{"compound": "trigonal SrAlP2O8", "space_group": "#164", "method": "DFT (r2SCAN)", "real permittivity ε′ at 633 nm": 1.7, "ε2 at 633 nm": 0.61}
{"compound": "Li4TiO4", "space_group": "Cmcm", "method": "TASK", "calculated min. direct gap minus Eg (TASK mGGA) [eV]": 0.00}
{"compound": "monoclinic WAmSrNaO6", "space_group": "#8", "method": "DFT (r2SCAN)", "c-axis hole mass mh,c [m0]": 3.9, "effective mass of holes normal to the (100) plane [m0]": 13, "hole effective mass along b [m0]": 16}
{"compound": "tetragonal LiTiWO4 (lithium titanium tungsten oxide)", "space_group": "#91", "method": "r2SCANh", "volumetric mass density [g/cm^3]": 7.00, "energy above the lowest-energy combination of other phases [meV/atom]": 167}
{"compound": "anti-CdI2-type dititanium oxide", "system": "silicon dissolved at low concentration", "method": "DFT (r2SCAN)", "remark": "it replaces Ti", "E_sol at the solubility limit [eV]": 2.72, "volume change [Å³ per solute atom]": 1.4}
{"compound": "monoclinic BiAuO2 (bismuth gold oxide)", "space_group": "#11", "method": "HSE06 with spin-orbit coupling", "calculated Eg [eV]": 1.6}
{"compound": "Co7Cu", "space_group": "Imm2", "method": "EAM (force field)", "remark": "without LO-TO splitting", "highest Γ-point phonon frequency [cm-1]": 316}
{"compound": "LaNi4Sn2", "space_group": "I4/mcm", "method": "DFT (r2SCAN)", "remark": "metallic, and in good metals electrons carry most of the heat", "B/G": 3.42, "vl [km s⁻¹]": 4.52, "shear sound velocity [km s⁻¹]": 2.07, "average speed of sound [km s⁻¹]": 2.33, "characteristic Debye temperature Θ [K]": 272, "lower limit of lattice thermal conductivity [W m-1 K-1]": 0.74}
{"compound": "Sr4P2Se", "space_group": "Fd-3m", "system": "neutral Se vacancy, Se-rich", "method": "r2SCAN+rVV10", "formation energy E_f [eV]": 4.4}
{"compound": "skutterudite Co2Ge3S3", "space_group": "#148", "method": "r2SCAN with HSE06 band edges", "p-type limit of EF − EV [eV]": -0.96, "n-type doping limit below the CBM [eV]": 0.15}
{"compound": "LaCePd6", "space_group": "P4/mmm", "method": "DFT (r2SCAN)", "number of electrons in occupied 4f states per Ce atom": 1.0, "barycentre of the filled part of the Ce 4f band referenced to the Fermi energy [eV]": -1.36, "number of electrons in occupied 4d states per Pd atom": 9.2, "barycentre of the filled part of the Pd 4d band referenced to the Fermi energy [eV]": -3.03}
{"compound": "trigonal TiNbP2 (titanium niobium phosphide)", "space_group": "#164", "method": "DFT (r2SCAN)", "Ti 3d partial density of states at the Fermi level per eV per Ti atom": 1.30, "Nb 4d partial density of states at the Fermi level per eV per Nb atom": 0.94, "P 3p partial density of states at the Fermi level per eV per P atom": 0.075}